{"compound": "TiNbC2", "space_group": "R-3m", "method": "time-dependent r2SCAN", "main peak of electron energy loss by TDDFT [eV]": 23.9}
{"compound": "Be2IrW", "space_group": "No. 225", "method": "time-dependent r2SCAN", "main peak of electron energy loss by TDDFT [eV]": 24.9}